According to PET-MAD-S 1.6 (machine-learned potential), LaN (#194) has a unit-cell volume of 73.08 Å³, a number of atoms in the cell of 4 and a volume per atom of 18.27 Å³.
According to r2SCAN+D4, CsGeI3 (R3m) has a cell volume V (hexagonal axes) of 651.0 Å³, a number of formula units Z of 3 and a volume per atom of 43.40 Å³.
According to r2SCAN+rVV10, BeFeS$_{4}$C$_{4}$N$_{4}$ (#10) has a unit cell volume of 203.6 Å³ and a number of formula units Z of 1.
According to PET-OMat-S (machine-learned potential), NiCuBaAs$_{2}$ (#119) has a volume of the conventional unit cell of 207.3 Å³ and a number of atoms in the cell of 10.